| compound | symmetry | case | functional | remark | result |
|---|---|---|---|---|---|
| Ni5Zn2Ge | I4/mmm | - | r2SCAN | - | absolute value of the nuclear quadrupole coupling constant of germanium 1.45 MHz; Ge NQR frequency ν_NQR (highest line) 0.241 MHz |
| CaY4Cu5 | P4/mmm | - | r2SCAN | - | bare intraband plasma frequency ħω_p 4.53 eV; minimum principal-axis bare plasma energy ħω_p,min 3.53 eV; energy of the lowest-lying plasmon 10.25 eV; LSPR quality factor −ε′/ε″ (λ = 633 nm) 0.69; solar-weighted absorptance of an optically thick sample 37 %; luminous transmittance T_lum for a 10 nm thin film 53 % |
| Ti6Sn2Sb | P-62m | - | r2SCAN | - | small-sphere absorption in water over the 400–700 nm range 17 μm²/μm³; small-sphere absorption in water over the 700–1350 nm range 4.8 μm²/μm³ |
| Na2Eu(CO3)F3 | Pbca | - | r2SCAN | - | number of 5d electrons per europium atom in filled states 1.0; band center ε_5d − E_VBM of occupied Eu states -3.73 eV; number of 4f electrons per europium atom in filled states 6.2; band center ε_4f − E_VBM of occupied Eu states -0.78 eV; number of 2p electrons per carbon atom in filled states 1.4; band center ε_2p − E_VBM of occupied C states -5.71 eV |
| V3Cr3B8 | Pmm2 | - | r2SCAN | - | number of 3d electrons per vanadium atom in filled states 3.9; V 3d-band center vs. E_F (occupied states) -3.15 eV; number of 3d electrons per chromium atom in filled states 5.1; Cr 3d-band center vs. E_F (occupied states) -2.75 eV; number of 2p electrons per boron atom in filled states 2.6; B 2p-band center vs. E_F (occupied states) -5.60 eV |
| In on Si(001) | - | - | r2SCAN | - | interface energy 0.665 J m⁻² |
| H as an interstitial at the interface of NiSi0.5Ge0.5(010) on Si0.5Ge0.5(001) | - | 1.62×10¹⁴ per cm² | HSE06 | another sort of site lies lower; a nearly equal site gives another shift; an idealized interface; the same calculation in r2SCAN failed its lab check | ΔE (interstitial in Si0.5Ge0.5 interior minus main interface site) 1.27 eV; E(Si site, 1st atomic layer of NiSi0.5Ge0.5) − E(main interface site) -0.27 eV; E(interstitial at interface) − E(main interface site) 0.00 eV; ΔE (interstitial in NiSi0.5Ge0.5 interior minus main interface site) 0.41 eV |
| NaLiVF6 | P312 | - | r2SCAN | - | magnetic moment 0.11 μ_B/atom |